Calculated properties

[Boltzmann equation in PET-MAD, on a structure that the potential relaxed and DFT didn't] Na3AgHf2O6 [C2/m], temperature: 300: share of the lattice thermal conductivity that is tunnelling between modes at 300 K by the Boltzmann equation in a learned potential = 22 %, share of the heat-carrying phonons' scattering that is by four-phonon collisions at 300 K by the Boltzmann equation in a learned potential = 17 %, free path beyond which half of the heat is carried at 300 K by the Boltzmann equation in a learned potential = 6.0 nm
[r²SCAN] PbGe3O8 [Immm] (remark: doubtful: it includes the strain energy of another functional's geometry): energy of mixing from PbO2 and GeO2 in the P42/mnm structure = 97.29 meV/atom
[r2SCAN+U] Ac2MnReO6 [Fm-3m]: density = 9.74 g/cm³, energy above competing phases = 125 meV/atom
[r²SCAN] KMnSb [P4/nmm]: density = 4.03 g/cm³, energy above competing phases = -172 meV/atom, cohesive energy = 2.77 eV/atom
[r²SCAN] BaSr3Cu8O16 [Cmmm], temperature: 300: lattice thermal conductivity in its best direction at 300 K by the Boltzmann equation in r2SCAN = 26.25 W/(m K), mean lattice thermal conductivity with one isotope of each element at 300 K by the Boltzmann equation in r2SCAN = 10.92 W/(m K), share of the heat-carrying phonons' scattering that is by four-phonon collisions at 300 K by the Boltzmann equation in r2SCAN = 11 %, free path beyond which half of the heat is carried at 300 K by the Boltzmann equation in r2SCAN = 14.5 nm
[r²SCAN] α′-Ag3In [Pm-3m], -1.5% biaxial strain in the (001) plane, other dimensions held: resistivity times mean free path, ρλ (along c) = 9.162 10⁻¹⁶ Ω m², mean in-plane stress, positive in tension = -2.900 GPa
[r²SCAN] LuU4O4S5 [I4/mmm]: density = 8.89 g/cm³, cohesive energy = 6.53 eV/atom, states at Fermi level = 0.32 per eV per atom
[r²SCAN] NaGe2N3 [Imm2]: computed band gap = 1.60 eV